First-principles data

r2SCAN0 predicts that RbClO₃ in R3m, rhombohedral has a unit-cell volume (hexagonal axes, Z = 3) of 256.2 Å³.

PBE+D3 predicts that SnGe₃O₈ in P2, monoclinic has a unit-cell volume of 123.6 Å³ and a number of formula units Z of 1.

DFT-PBEsol gives AgNiTi in I4mm, tetragonal a unit-cell volume (Z = 2) of 85.19 Å³ and a volume per atom of 14.20 Å³.

DFT-r2SCAN gives Rh₂Ru₃ in P2₁/m, monoclinic a unit-cell volume of 136.1 Å³ and a number of formula units Z of 2.

DFT-PBEsol predicts that BaPt2B2 in I4/mmm has a unit-cell volume of 172.8 Å³, a number of atoms in the cell of 10 and a volume per atom of 17.28 Å³.

PET-OMAD-S (machine-learned potential) gives NaLiTe in P4/nmm a unit-cell volume of 146.6 Å³, a number of atoms in the cell of 6 and a volume per atom of 24.44 Å³.

r2SCAN+rVV10 gives LaAlSiS5 in P21/c a unit-cell volume (32 atoms) of 750.1 Å³ and a volume per atom of 23.44 Å³.

DFT-r2SCAN predicts that CuInSiSe4 in I-4 has a unit-cell volume (14 atoms) of 352.8 Å³.

DFT-PBEsol predicts that Bi₄SeTe₅ in Imm2, orthorhombic has a unit-cell volume of 630.7 Å³ and a number of atoms in the cell of 20.

DFT-r2SCAN predicts that HfO₂ in C2/m, monoclinic has a unit-cell volume of 343.6 Å³ and a number of atoms in the cell of 24.

PET-OMat-S (machine-learned potential) predicts that Co4SiV in Pmc21 has a unit-cell volume of 130.8 Å³, a number of formula units Z of 2 and a volume per atom of 10.90 Å³.

DFT-r2SCAN gives PtNiF₆ in P312, trigonal a unit-cell volume of 92.19 Å³ and a number of atoms in the cell of 8.

r2SCAN+D3(BJ)-ATM gives AlAgTe₂ in Amm2, orthorhombic a unit-cell volume of 219.0 Å³ and a number of formula units Z of 2.

DFT-r2SCAN predicts that CsCl-type IrGa in Pm-3m has a unit-cell volume of 27.78 Å³, a number of atoms in the cell of 2 and a volume per atom of 13.89 Å³.

DFT-PBE gives CdZn4STe4 in Imm2 a unit-cell volume of 573.7 Å³ and a number of formula units Z of 2.

DFT-PBEsol predicts that GeO₂ in Fddd, orthorhombic (remark: doubtful) has a unit-cell volume (Z = 16) of 794.3 Å³ and a volume per atom of 16.55 Å³.

DFT-PBEsol predicts that SbTaO₄ in Cmmm, orthorhombic has a unit-cell volume of 161.4 Å³ and a number of atoms in the cell of 12.

r2SCAN+U predicts that AuCo₃O₆ in C2/m, monoclinic has a unit-cell volume of 246.8 Å³ and a number of formula units Z of 2.

DFT (LDA) predicts that Zn₃HgSSe₃ in Cm, monoclinic has a unit-cell volume (16 atoms) of 363.6 Å³.

DFT-PBEsol gives CdLi₂STe in P3m1, trigonal a unit-cell volume of 108.5 Å³ and a number of formula units Z of 1.

DFT-r2SCAN predicts that IrCdRbI₃BrCl₂ in P1, triclinic has a unit-cell volume of 324.6 Å³ and a number of formula units Z of 1.

DFT-PBEsol predicts that GaInN₂ in R3m, rhombohedral has a unit-cell volume (hexagonal axes) of 160.8 Å³ and a number of formula units Z of 3.

SevenNet-0 (machine-learned potential) predicts that K2AgF3 in P-3m1 has a unit-cell volume (Z = 1) of 111.0 Å³ and a volume per atom of 18.50 Å³.

r2SCAN+rVV10 predicts that Cu₂HfAs₂ in P-3m1, trigonal has a unit-cell volume (5 atoms) of 83.70 Å³ and a volume per atom of 16.74 Å³.